Calculated properties

CdAt2 [P42/nmc] | r²SCAN+D3(BJ) | mean electron effective mass 0.17 electron masses
orthorhombic Ca2 Ga1 Mn1 S5 [Cmc21] | r2SCAN | mean electron effective mass 1.00 electron masses
cubic CsPbBr3 [Pm-3m], +1% uniaxial strain along [110] | LDA (remark: doubtful: the result may have an error that comes from the set-up or the analysis) | mean electron effective mass 0.18 electron masses
monoclinic Cl2 H4 Mn1 O2 [C2/m] | mBJ (remark: not the ground state; doubtful: the differences between the cells may be largely numerical noise or rounding) | mean electron effective mass 2.68 electron masses
Gd4Mo4O11 [Pbam] | r²SCAN+U | mean electron effective mass 4.10 electron masses
trigonal Ce1 K3 O8 V2 [P-3m1] | r²SCAN+U | mean electron effective mass 2.00 electron masses
monoclinic Ba1 Cr2 O8 Pb1 [C2/m] | r2SCAN | mean electron effective mass 2.20 electron masses
Rb2Ba(SeO3)2 [R-3m] | r²SCAN+rVV10 | mean electron effective mass 1.90 electron masses
HgZn6Se7 [R3m] | r²SCAN+SOC | mean electron effective mass 0.10 electron masses
monoclinic Bi1 K2 S1 Se3 Y1 [Pm] | r2SCAN | mean electron effective mass 0.36 electron masses
tetragonal Pb1 Rb1 [I41/acd] | r2SCAN | mean electron effective mass 0.38 electron masses
cubic Bi3 Li12 Sb1 [Pm-3m] | PBEsol | mean electron effective mass 0.34 electron masses
hexagonal N2 W1 Zn1 [P63/mmc] | SCAN | mean electron effective mass 0.45 electron masses
orthorhombic ordered In0.5Sc0.5N [Pmc21] | PBEsol | mean electron effective mass 0.35 electron masses
monoclinic P3 Sr1 [C2/m] | r2SCAN | mean electron effective mass 0.42 electron masses
Pm2O3 [C2/m] | r2SCAN | mean electron effective mass 1.30 electron masses